DFT results

| Compound | Symmetry | Theory | Ti-site bond length averaged over the 8 nearest neighbours [Å] |
|---|---|---|---|
| Ti3ZrRu4 | C2/m | r²SCAN | 2.693 |